Simulation summary

compound, symmetry, system, method, strain energy [meV per atom], average in-plane stress (tensile positive) [GPa]
alpha-Sn, Fd-3m, -2% biaxial strain in the (001) plane, GFN1-xTB (tight binding), 5.146, -1.166